intermetallic CaAgSn<sub>2</sub> (I4/mmm, no. 139)
functional: DFT-r2SCAN
ε′(633 nm): -21
imaginary relative permittivity (2nk) at 633 nm: 20

intermetallic PrCuSn<sub>2</sub> (Cmcm, no. 63)
functional: DFT-r2SCAN
ε′(633 nm): -3.7
imaginary relative permittivity (2nk) at 633 nm: 24

Ca2Ir2AlSn3 (Cm)
functional: DFT-r2SCAN
ε′(633 nm): 0.81
imaginary relative permittivity (2nk) at 633 nm: 14

BaYZn4 (P6/mmm)
functional: DFT-r2SCAN
ε′(633 nm): -1.5
imaginary relative permittivity (2nk) at 633 nm: 15